| Formula | Symmetry | Functional | Remark | Result |
|---|---|---|---|---|
| PtSi | P63mc, No. 186 | DFT-PBEsol | - | unit cell volume (4 atoms) 75.26 Å³ |
| ScAlP2 | P3m1, No. 156 | r2SCAN+rVV10 | - | volume of the conventional unit cell 469.9 Å³; number of formula units Z 6 |
| Zn5S2Te3 | R3m, No. 160 | PET-OMat-S+D3(BJ) (machine-learned potential) | - | conventional cell volume (hexagonal axes) 738.4 Å³; number of formula units Z 3; volume per atom 24.61 Å³ |
| Mo2Fe | I4/mcm, No. 140 | DFT-r2SCAN | - | cell volume (Z = 4) 169.3 Å³ |
| La3TaO7 | Cmmm, No. 65 | MACE-MPA-0 (machine-learned potential) | - | volume of the conventional unit cell 342.1 Å³; number of atoms in the cell 22; volume per atom 15.55 Å³ |
| CsNaLiAlO3 | Ama2, No. 40 | DFT-r2SCAN | - | cell volume 407.1 Å³; number of atoms in the cell 28; volume per atom 14.54 Å³ |
| KAcTe2 | R-3m, No. 166 | r2SCAN+rVV10 | - | volume of the conventional unit cell (hexagonal axes, Z = 3) 488.8 Å³ |
| MgNi2Ga | P4/mmm, No. 123 | DFT-r2SCAN | - | unit cell volume 51.35 Å³; number of formula units Z 1; volume per atom 12.84 Å³ |
| LaTeCl | P4/nmm, No. 129 | DFT-PBEsol | - | volume of the unit cell (Z = 2) 164.4 Å³ |
| Mo2NiSi2 | P4/mbm, No. 127 | DFT (LDA) | - | unit cell volume 129.4 Å³; number of formula units Z 2 |
| Bi2Ru2O7 | Fd-3m | DFT-r2SCAN | - | unit cell volume 1104 Å³; number of formula units Z 8; volume per atom 12.54 Å³ |
| Ba3Zr2HfO9 | P-3m1, No. 164 | rSCAN | - | volume of the unit cell (Z = 1) 220.1 Å³ |
| BaCaZnTe3 | Cmcm, No. 63 | DFT-PBEsol | - | unit cell volume 764.4 Å³; number of atoms in the cell 24 |
| TlNaCdO2 | C2/m, No. 12 | MACE-MPA-0 (machine-learned potential) | - | conventional cell volume 379.8 Å³; number of atoms in the cell 20; volume per atom 18.99 Å³ |
| K4Ag2SbBi | Amm2, No. 38 | BEEF-vdW | - | cell volume (Z = 2) 598.3 Å³ |
| Pt2CoPdNi4Si4 | I4mm | PET-OMat-S (machine-learned potential) | - | volume of the conventional unit cell 300.1 Å³; number of atoms in the cell 24; volume per atom 12.50 Å³ |
| tetragonal GeO2 | - | DFT-PBE | - | unit cell volume 58.93 Å³; number of formula units Z 2 |
| Sr2RuTiO6 | P4/mmm, No. 123 | MACE-MPA-0 (machine-learned potential) | - | unit cell volume 124.5 Å³; number of formula units Z 1 |
| LiNi3O6 | C2/m | r2SCAN+U+rVV10 | - | unit cell volume 194.2 Å³; number of atoms in the cell 20; volume per atom 9.710 Å³ |
| InBPSb | Pmm2, No. 25 | PET-OMAD-S (machine-learned potential) | - | cell volume (Z = 1) 84.90 Å³; volume per atom 21.22 Å³ |
| LiZnN | F-43m, No. 216 | optB86b-vdW | - | unit cell volume (12 atoms) 116.8 Å³ |
| TiFeCoSi | I-4m2, No. 119 | DFT-r2SCAN | - | cell volume (8 atoms) 91.62 Å³ |
| SnSi3Ge4 | Amm2 | DFT-r2SCAN | - | unit cell volume (16 atoms) 368.7 Å³; volume per atom 23.04 Å³ |
| CuSnO2 | P4mm, No. 99 | DFT (LDA) | doubtful: it relaxed to a cell whose proportions differ from the given one's by over 8% | unit-cell volume (4 atoms) 54.40 Å³ |
| B2Al8P2SbAs7 | Pm, No. 6 | DFT-PBEsol | - | unit-cell volume 423.2 Å³; number of formula units Z 1 |
| K3NaMg2F9 | P-3m1, No. 164 | DFT-r2SCAN | - | unit cell volume (15 atoms) 204.9 Å³; volume per atom 13.66 Å³ |
| SbAlNP | R3m, No. 160 | DFT-PBE | - | cell volume (hexagonal axes) 226.1 Å³; number of formula units Z 3 |
| Cu2FeO3 | Cmc21, No. 36 | DFT-r2SCAN | - | unit cell volume (Z = 4) 275.3 Å³ |
| NH4Sn(C2O4)F | P21/c, No. 14 | r2SCAN+rVV10 | - | cell volume V 548.6 Å³; number of atoms in the cell 52; volume per atom 10.55 Å³ |
| CuSe2 | P63/mmc, No. 194 | DFT-HSE06 | - | volume of the conventional unit cell (Z = 2) 125.5 Å³; volume per atom 20.91 Å³ |
| Zn9Ti3V4N16 | P-4 | DFT-r2SCAN | - | unit cell volume 371.2 Å³; number of atoms in the cell 32; volume per atom 11.60 Å³ |
| Ga6AlAs7 | R3m, No. 160 | DFT-PBEsol | - | unit cell volume (hexagonal axes, 42 atoms) 954.2 Å³ |